First-principles data

Task: estimate the r²SCAN result for PbPdNd2 (Pnma, orthorhombic) (remark: 4f moments left out; the magnetic order is undecided).
Answer: net magnetic moment 0.00 μB/atom

Q: What does r²SCAN give for ordered Sr2In0.5Al0.5 (P-1, triclinic)?
A: The net magnetic moment is 0.00 μB/atom.

Task: estimate the r²SCAN result for Zn4IrNi15 (P4/mmm, tetragonal).
Answer: net magnetic moment 0.41 μB/atom

Q: What does r²SCAN give for Rb2NiSe3 (P-1)?
A: The net magnetic moment is 0.00 μB/atom.

Task: estimate the HISS result for NaCoF3 (Pnma) (remark: not the ground state).
Answer: net magnetic moment 0.60 μB/atom

Task: estimate the r²SCAN result for AgPt2Pd2Eu (Imm2, orthorhombic).
Answer: net magnetic moment 1.13 μB/atom

Task: estimate the r²SCAN result for Sc5YN5 (Cm, monoclinic).
Answer: net magnetic moment 0.00 μB/atom

Q: What does r²SCAN+rVV10 give for diphosphorus triselenide (C2/m, monoclinic)?
A: The net magnetic moment is 0.00 μB/atom.